Compound	Space group	Theory	DOS(E_F) (with SOC) [per eV per atom]
Mg6ZnSn	Amm2	r2SCAN	0.36
Au4GaBi2Sb	P2/m	r2SCAN	0.42